Calculated properties

crystal, symmetry, method, heat of formation [eV atom⁻¹]
Co9MnTa2, P4/mmm, DFT-r2SCAN, -0.02